DFT results

La4Ag3Sn in I4/mmm was studied in r2SCAN meta-GGA, where its unit cell volume equals 459.4 Å³, its number of atoms in the cell equals 16 and its volume per atom equals 28.71 Å³.
Within PET-OMat-S (machine-learned potential), cubic CsHgCl3 in Pm-3m is found to have a cell volume V (5 atoms) of 157.4 Å³ and a volume per atom of 31.49 Å³.
Tb2Mo3Si4 in P21/c was studied in r2SCAN meta-GGA, where its volume of the unit cell equals 302.8 Å³, its number of atoms in the cell equals 18 and its volume per atom equals 16.82 Å³.
TiO2 (titania) in I-42d was studied in r2SCAN meta-GGA, where its unit cell volume (36 atoms) equals 567.0 Å³ and its volume per atom equals 15.75 Å³.
ordered GaAs0.2Sb0.8 in I-4m2 was studied in PET-OMAD-S (machine-learned potential), where its unit-cell volume (20 atoms) equals 545.8 Å³.
Within r2SCAN+rVV10, N2S3O2 in C2/c is found to have a volume of the conventional unit cell (Z = 4) of 464.2 Å³.
Within r2SCAN meta-GGA, LaAuAsF in P4/nmm is found to have a unit cell volume of 151.9 Å³ and a number of formula units Z of 2.
Within GGA-PBEsol, WSTe in F-43m is found to have a unit-cell volume (Z = 16) of 1047 Å³.
CaZnSO in Pmm2 was studied in GGA-PBEsol, where its conventional cell volume (8 atoms) equals 134.4 Å³.
Nb2CdCl6 in C2/m was studied in r2SCAN+D3(BJ), where its unit cell volume equals 389.2 Å³ and its number of atoms in the cell equals 18.
GaHfF7 in Cmme was studied in r2SCAN+rVV10, where its cell volume V equals 418.0 Å³ and its number of formula units Z equals 4.
Within PET-MAD-S 1.6 (machine-learned potential), Mg3Al2O6 in R3m is found to have a cell volume (hexagonal axes, Z = 3) of 344.9 Å³ and a volume per atom of 10.45 Å³.
Within GGA-PBE, NiSi (nickel monosilicide) in F-43m is found to have a unit cell volume (8 atoms) of 136.5 Å³.
Within MS1, YbPdAu4 in F-43m is found to have a volume of the unit cell (Z = 4) of 440.9 Å³.
MgTiOs2C4 in P4mm was studied in GGA-PBE, where its volume of the conventional unit cell equals 95.44 Å³ and its number of formula units Z equals 1.
Within r2SCAN meta-GGA, SrFe2Si2 in I4/mmm is found to have a cell volume V of 172.8 Å³ and a number of atoms in the cell of 10.